When CaMgBiI (R-3m) is calculated with HSE06+D3, the softest optical mode frequency at q = 0 (negative if unstable) is 31.11 cm-1.

When D022 TaNi3 (I4/mmm) is calculated with PET-OMat-S (machine-learned potential), the softest optical mode frequency at q = 0 (negative if unstable) is 158.1 cm-1.

We ran PET-OMat-S (machine-learned potential) on NiAu2Cu5 (#47) and found that its softest optical mode frequency at q = 0 (negative if unstable) is 67.30 cm-1.

We ran DFT-PBEsol on CoPt (#141) and found that its softest optical mode frequency at q = 0 (negative if unstable) is 137.9 cm-1.

When Ga2AlN2P (#44) is calculated with DFT-PBEsol, the softest optical mode frequency at q = 0 (negative if unstable) is 148.9 cm-1.

When α-B (R-3m) (+2.4% biaxial strain in the (0001) plane) is calculated with r²SCAN+D4, the softest optical mode frequency at q = 0 (negative if unstable) is 484.4 cm-1, the mean clamped-ion dielectric constant is 8.973, the directionally averaged long-wavelength refractive index is 2.996 and the Δn (ne − no) is -0.440. As measured, unstrained B (beta-rhombohedral, R-3m) has an electronic permittivity of 8.4 (polycrystal, short-wavelength side of the 21 um absorption band). As measured, unstrained B (phase not stated) has a refractive index of 3.4.

When W2S (#129) is calculated with GFN1-xTB (tight binding) (remark: doubtful: it relaxed to a cell whose proportions differ from the given one's by over 8%), the softest optical mode frequency at q = 0 (negative if unstable) is 72.00 cm-1.

We ran vdW-DF-C09 on Pt3Rh (#221) (at 6 GPa) and found that its softest optical mode frequency at q = 0 (negative if unstable) is 144.3 cm-1.

We ran rVV10 on PtV2S4Se2 (#12) (on the lattice of PtNb2S4Se2) and found that its softest optical mode frequency at q = 0 (negative if unstable) is 60.29 cm-1.

When SrInGe (#12) is calculated with DFT-PBEsol, the softest optical mode frequency at q = 0 (negative if unstable) is 54.79 cm-1, the electron-phonon coupling parameter is 0.367 and the electron mean free path (EMFP) at 300 K is 9.226 nm.

When Ba2Al4Si3As (#115) is calculated with SG4, the softest optical mode frequency at q = 0 (negative if unstable) is 60.85 cm-1.

We ran DFT-PBEsol on PdPt2Sb2 (#166) (-2% uniaxial strain along [1-100]) and found that its softest optical mode frequency at q = 0 (negative if unstable) is 74.58 cm-1.

We ran hybrid DFT (HSE06) on Hg2Zn4TeSSe4 (#5) (+3.6% shear strain between [100] and [010]) and found that its softest optical mode frequency at q = 0 (negative if unstable) is 24.78 cm-1.

When Rh4Ni (I4/m) (at 2.5 GPa) is calculated with HSE03, the softest optical mode frequency at q = 0 (negative if unstable) is 146.3 cm-1.

When Sc2AgC (#166) is calculated with DFT-PBEsol, the softest optical mode frequency at q = 0 (negative if unstable) is 88.13 cm-1.

We ran DFT-PBEsol on palmierite-type Ba3Nb2O8 (-3% biaxial strain in the (10-10) plane, other dimensions held) and found that its softest optical mode frequency at q = 0 (negative if unstable) is -65.70 cm-1, its mean clamped-ion dielectric constant is 4.030 and its directionally averaged long-wavelength refractive index is 2.007.